Calculations on holes in TiGeTe4 in #36 with HSE06+SOC yield a peak τ-scaled power factor σS²/τ at 300 K of 5.8 ×10¹⁰ W/(m K² s), a peak τ-scaled power factor σS²/τ at 600 K of 16 ×10¹⁰ W/(m K² s) and a peak τ-scaled power factor σS²/τ at 900 K of 25 ×10¹⁰ W/(m K² s).
With HSE06+SOC, we obtain for electrons in trigonal Se in P3121 a (S²σ/τ)_max at T = 300 K subject to abs(S) ≥ 100 μV/K of 4.2 ×10¹⁰ W/(m K² s) and a (S²σ/τ)_max at T = 600 K subject to abs(S) ≥ 100 μV/K of 24 ×10¹⁰ W/(m K² s).
With r2SCAN+SOC, we obtain for holes in LaBi5O9 in #8 (remark: The undoped crystal's own electrons and holes change the coefficient by 10 μV/K or more up to 10¹⁸ per cm³ at 900 K, and the second set's often at heavier doping and lower temperature too. Those values hang on the gap, and on giving electrons and holes the same relaxation time. r2SCAN usually makes a gap too narrow. HSE06 gives these bands a gap of 2.06 eV) a peak τ-scaled power factor σS²/τ at 300 K of 9.5 ×10¹⁰ W/(m K² s), a peak τ-scaled power factor σS²/τ at 600 K of 11 ×10¹⁰ W/(m K² s) and a peak τ-scaled power factor σS²/τ at 900 K of 13 ×10¹⁰ W/(m K² s).
Calculations on holes in Sr3SbN in #194 with r2SCAN+SOC yield a peak τ-scaled power factor σS²/τ at 300 K of 2.8 ×10¹⁰ W/(m K² s), a peak τ-scaled power factor σS²/τ at 600 K of 8.5 ×10¹⁰ W/(m K² s) and a peak τ-scaled power factor σS²/τ at 900 K of 16 ×10¹⁰ W/(m K² s).
Calculations on electrons in MgGaAlS4 in #82 with HSE06+SOC yield a (S²σ/τ)_max at T = 300 K subject to abs(S) ≥ 100 μV/K of 2.2 ×10¹⁰ W/(m K² s) and a (S²σ/τ)_max at T = 600 K subject to abs(S) ≥ 100 μV/K of 30 ×10¹⁰ W/(m K² s).
Calculations on holes in CaMg2Bi2 in P-3m1 with HSE06+SOC yield a (S²σ/τ)_max at T = 300 K subject to abs(S) ≥ 100 μV/K of 3.0 ×10¹⁰ W/(m K² s).
With r2SCAN+SOC, we obtain for electrons in CsLi(NH2)2 in P6222 a peak τ-scaled power factor σS²/τ at 300 K of 2.8 ×10¹⁰ W/(m K² s), a peak τ-scaled power factor σS²/τ at 600 K of 7.7 ×10¹⁰ W/(m K² s) and a peak τ-scaled power factor σS²/τ at 900 K of 14 ×10¹⁰ W/(m K² s).
Calculations on electrons in Bi3AsS3 in #11 with r2SCAN+SOC (remark: The undoped crystal's own electrons and holes change the coefficient by 10 μV/K or more up to 10¹⁹ per cm³ at 300 K, up to 10¹⁹ at 600 K and up to 10²⁰ at 900 K, and the second set's often at heavier doping and lower temperature too. Those values, of which some even have their sign reversed, hang on the gap, and on giving electrons and holes the same relaxation time. r2SCAN usually makes a gap too narrow. HSE06 gives these bands a gap of 0.05 eV) yield a (S²σ/τ)_max at T = 300 K subject to abs(S) ≥ 100 μV/K of 2.9 ×10¹⁰ W/(m K² s) and a (S²σ/τ)_max at T = 600 K subject to abs(S) ≥ 100 μV/K of 26 ×10¹⁰ W/(m K² s).
With r2SCAN+SOC, we obtain for electrons in CdIn2SnAs4 in #121 (remark: The undoped crystal's own electrons and holes change the coefficient by 10 μV/K or more up to 10¹⁸ per cm³ at 600 K and up to 10¹⁸ at 900 K, and the second set's often at heavier doping and lower temperature too. Those values hang on the gap, and on giving electrons and holes the same relaxation time. r2SCAN usually makes a gap too narrow. HSE06 gives these bands a gap of 0.30 eV) a peak τ-scaled power factor σS²/τ at 300 K of 0.43 ×10¹⁰ W/(m K² s), a peak τ-scaled power factor σS²/τ at 600 K of 1.5 ×10¹⁰ W/(m K² s) and a peak τ-scaled power factor σS²/τ at 900 K of 3.1 ×10¹⁰ W/(m K² s).
Calculations on holes in Cu2InAlTe4 in I-4 with HSE06+SOC yield a (S²σ/τ)_max at T = 600 K subject to abs(S) ≥ 100 μV/K of 18 ×10¹⁰ W/(m K² s).
With HSE06+SOC, we obtain for holes in VAs2 in #12 a peak τ-scaled power factor σS²/τ at 300 K of 4.4 ×10¹⁰ W/(m K² s), a peak τ-scaled power factor σS²/τ at 600 K of 14 ×10¹⁰ W/(m K² s) and a peak τ-scaled power factor σS²/τ at 900 K of 19 ×10¹⁰ W/(m K² s).
Calculations on holes in Tl2CS3 in C2/c with r2SCAN+SOC yield a peak τ-scaled power factor σS²/τ at 300 K of 24 ×10¹⁰ W/(m K² s), a peak τ-scaled power factor σS²/τ at 600 K of 42 ×10¹⁰ W/(m K² s) and a peak τ-scaled power factor σS²/τ at 900 K of 50 ×10¹⁰ W/(m K² s).